[r²SCAN+rVV10] Y₃LaSe₆ (P2₁/m), (001) face, half a layer of Y termination above Se, from the bulk band edges: surface EA = 3.78 eV